First-principles data

Crystal & Space group & Method & Average distance d$_{avg}$ from As to the 4 nearest atoms [Å] \\
\hline
RuMnAs$_4$ & P2/m & r2SCAN & 2.470 \\